Computed values

r2SCAN gives HfZr5N6 [C2/m] a bulk modulus of 266 GPa.

HSE06 with spin–orbit coupling gives holes in celestine (SrSO4) [Pnma] a Seebeck coefficient at 600 K (doping 1e+18 per cm³) of 804 μV/K, a Seebeck coefficient at 600 K (doping 1e+19 per cm³) of 606 μV/K, a Seebeck coefficient at 600 K (doping 1e+20 per cm³) of 408 μV/K and a Seebeck coefficient at 600 K (doping 1e+21 per cm³) of 215 μV/K.

HSE06 predicts that rhombohedral Cd5Te4S [R3m, no. 160] has a calculated least direct gap of 1.13 eV.

r2SCAN predicts that TaNb2Pt3 [Pmma] has an absorption of a small sphere in water (400 to 700 nm) of 13 μm²/μm³ and an absorption of a small sphere in water (700 to 1350 nm) of 3.4 μm²/μm³.

HSE06 with spin–orbit coupling predicts that conduction electrons in hexagonal CaH2 has a Seebeck coefficient at 900 K (doping 1e+18 per cm³) of -664 μV/K, a Seebeck coefficient at 900 K (doping 1e+19 per cm³) of -466 μV/K, a Seebeck coefficient at 900 K (doping 1e+20 per cm³) of -272 μV/K and a Seebeck coefficient at 900 K (doping 1e+21 per cm³) of -106 μV/K.

r2SCAN predicts that trigonal Cu2HfP2 [P-3m1, no. 164] has an elastic constant C33 of 241.6 GPa, an elastic constant C44 of 61.99 GPa, a Poisson's ratio (Hill average) of 0.282, a longitudinal speed of sound in a polycrystal of 5.436 km/s, a transverse speed of sound in a polycrystal of 2.993 km/s and an elastic Debye temperature of 401.3 K.

r²SCAN+rVV10, corrected for spin-orbit coupling predicts that TaCl4 [C2/m] has a formation energy of -1.6 eV per atom. In experiments on it, the formation enthalpy is -1.461 eV/atom (monoclinic, 298 K).

r2SCAN predicts that monoclinic LiMgAl3H12 [P2_1/c, no. 14] has a shear modulus of 10.1 GPa, a Young's modulus of 23.6 GPa, a Poisson ratio of 0.16, a density of 0.99 g/cm³, a hydrostatic bulk modulus of 10.7 GPa and a universal anisotropy index of 0.44.

r²SCAN+rVV10 gives monoclinic C11H22INO2 [P2_1, no. 4] an electrons per atom (filled shells, N 2p) of 2.7, a band centre from the valence band top (filled shells, N 2p) of -6.76 eV, an electrons per atom (filled shells, I 5p) of 5.7 and a band centre from the valence band top (filled shells, I 5p) of -0.24 eV.

r2SCAN gives orthorhombic Mg3ZnO4 [Pmmm, no. 47] (P = 12 GPa) a calculated smallest direct gap of 4.793 eV.

r2SCAN gives the (001) surface of AgPdRhO4 [Imma] (ending in Ag over 2 O, from the bulk band edges) a surface electron affinity of 5.0 eV.

r2SCAN predicts that cubic CaLaMgIn [F-43m, no. 216] has a plasma frequency of 2.88 eV, a rms Fermi velocity of 4.89 ×10⁵ m/s and a resistivity times mean free path of 30.7 ×10⁻¹⁶ Ω m².